## NpHO [R-3m]
DFT-r2SCAN results
unit cell volume (hexagonal axes, 18 atoms): 252.0 Å³